Calculated properties

compound, symmetry, functional, result
Nb3Pd4C3, "I4/mmm, #139", r2SCAN meta-GGA, unit cell volume (20 atoms) 260.2 Å³
TaNbSe5, "P2/m, #10", DFT (PBEsol), unit cell volume (Z = 2) 392.0 Å³
Al4AsSb3, "P-43m, #215", r2SCAN meta-GGA, unit cell volume 221.7 Å³; number of formula units Z 1
KInTi2O6, "C2/c, #15", r2SCAN meta-GGA, unit cell volume (Z = 4) 576.4 Å³